crystal  space group  method  result
tetragonal La2ScPd4Sb3  P-4m2, tetragonal  r2SCAN meta-GGA  cell volume V 227.0 Å³; number of formula units Z 1
tetragonal WGe2 (tungsten digermanide)  I4/mmm, tetragonal  r2SCAN+SOC  volume of the conventional unit cell 90.37 Å³; number of formula units Z 2
hexagonal CdAlB4  P6/mmm, hexagonal  TM  volume of the conventional unit cell (6 atoms) 57.29 Å³
tetragonal BaHgICl  P4/nmm, tetragonal  r2SCAN meta-GGA  unit cell volume (8 atoms) 308.1 Å³